| Compound | Space group | Theory | V/N [Å³ per atom] |
|---|---|---|---|
| GaSeCl | Pnnm, No. 58 | r2SCAN+D4 | 25 |